| Formula | Space group | System | Functional | Remark | Result |
|---|---|---|---|---|---|
| Y4Si2O7S3 | #141 | Y-site Zr, 16g (0.17, 0.42, 0.88), in the defect's most favourable growth limit | r²SCAN with HSE06 band edges | further charges may be stable | ΔE_f(q = +1) with the Fermi energy at the VBM -0.99 eV; ΔE_f(q = -1) with the Fermi energy at the VBM 5.00 eV |
| Zr(10-10) on top of tetragonal HfO2(001) | - | - | r²SCAN+rVV10 | this method failed a lab check: work of separation | W_sep 2.50 J/m^2 |
| Ti3VN4 | #221 | - | DFT (r2SCAN) | - | ω_p 3.52 eV; RMS Fermi velocity 3.89 ×10⁵ m/s; bulk resistivity × electron mean free path 16.2 ×10⁻¹⁶ Ω m² |
| MnP2 | #58 | - | DFT (r2SCAN) | - | B_0 115 GPa |
| BaSr2Ge | #63 | - | DFT (r2SCAN) | - | distance between the nearest strontium and germanium atoms 3.30 Å; distance between the nearest barium and germanium atoms 3.51 Å |
| HoWO4Cl | #12 | p-type transport | r²SCAN with spin–orbit coupling | - | highest power factor normalised by the relaxation time at 300 K 26 ×10¹⁰ W/(m K² s); highest power factor normalised by the relaxation time at 600 K 35 ×10¹⁰ W/(m K² s); highest power factor normalised by the relaxation time at 900 K 39 ×10¹⁰ W/(m K² s) |
| ZnFeAlO4 | Imma | - | r²SCAN+U | - | C44 123 GPa; C55 119 GPa; C66 59.8 GPa |
| Li4ZrTiO6 | #5 | - | DFT (r2SCAN) | - | valence-band separation E_v1 − E_v2 0.00 eV |